Computed values

r²SCAN+rVV10+SOC gives Mo2Si2C in No. 194 a unit cell volume (10 atoms) of 138.5 Å³. r²SCAN+SOC predicts that Ru3Ga2B2 in No. 65 has a cell volume of 158.3 Å³ and a number of atoms in the cell of 14. r²SCAN+D4 gives Sb2AsSe2 in C2/m a volume of the unit cell (Z = 4) of 536.0 Å³. PBE+D3(BJ) predicts that chalcopyrite ZnGeAs2 in I-42d has a cell volume V (16 atoms) of 361.1 Å³. r²SCAN gives Sr3Cd2P4 in C2/m a unit cell volume (18 atoms) of 448.1 Å³ and a volume per atom of 24.89 Å³. r²SCAN predicts that Sc14MgHf in No. 123 has a volume of the unit cell (16 atoms) of 398.2 Å³ and a volume per atom of 24.89 Å³. SevenNet-l3i5 (machine-learned potential) predicts that cubic perovskite barium titanate has a conventional cell volume (5 atoms) of 65.68 Å³ and a volume per atom of 13.14 Å³. r²SCAN gives PbSb2Te4 in No. 166 a volume of the conventional unit cell (hexagonal axes) of 722.0 Å³ and a number of formula units Z of 3. HSE06 gives monoclinic BaBiO3 in C2/m a volume of the conventional unit cell (20 atoms) of 328.4 Å³ and a volume per atom of 16.42 Å³. vdW-DF predicts that Y2PdGe in No. 38 has a cell volume V (Z = 2) of 191.2 Å³. r²SCAN gives FeIr4Mg3 in P4/mmm a unit-cell volume of 114.5 Å³ and a number of formula units Z of 1. PET-MAD-S 1.6 (machine-learned potential) gives RbK4CuSb2 in No. 166 a volume of the conventional unit cell (hexagonal axes) of 863.7 Å³, a number of formula units Z of 3 and a volume per atom of 35.99 Å³.